Calculated properties

We ran PET-OMAD-S (machine-learned potential) on Ti4VC5 (R-3m) and found that its cell volume V (hexagonal axes, Z = 3) is 289.1 Å³. When Cu2AuTe6 (P-31m) is calculated with DFT (PBEsol), the conventional cell volume (9 atoms) is 213.0 Å³ and the volume per atom is 23.67 Å³. We ran PET-OMat-S (machine-learned potential) on Ti₆GaSb (P-6m2) and found that its volume of the conventional unit cell (8 atoms) is 137.1 Å³. We ran MACE-MPA-0 (machine-learned potential) on ScZnAlO4 (R3m) and found that its cell volume V (hexagonal axes) is 243.9 Å³, its number of formula units Z is 3 and its volume per atom is 11.61 Å³. When K₂CaCd₂Te₄ (C2/m) is calculated with SOGGA11, the unit cell volume is 715.6 Å³ and the number of atoms in the cell is 18. We ran DFT (r2SCAN) on BaIrGeH (P3m1) and found that its cell volume (Z = 1) is 82.64 Å³ and its volume per atom is 20.66 Å³. When BaZn₂As₂ (P-3m1) is calculated with revTPSS, the unit cell volume (Z = 1) is 118.3 Å³ and the volume per atom is 23.66 Å³. When Ag₂HgSiTe₄ (I-42m) is calculated with SevenNet-l3i5 (machine-learned potential), the conventional cell volume is 523.6 Å³ and the number of formula units Z is 2. When ZrW₂N₃ (P-3m1) is calculated with DFT (PBEsol), the cell volume V is 63.12 Å³ and the number of atoms in the cell is 6. When LaCuZnAs₂ (P3m1) is calculated with DFT (r2SCAN), the unit cell volume is 105.8 Å³, the number of atoms in the cell is 5 and the volume per atom is 21.16 Å³. When GeSi₃O₈ (Cmmm) is calculated with DFT (PBE), the volume of the conventional unit cell is 202.8 Å³ and the number of formula units Z is 2. When CuFeI4 (I-4) is calculated with MACE-MPA-0 (machine-learned potential) (remark: not the ground state), the volume of the unit cell is 488.0 Å³ and the number of formula units Z is 2.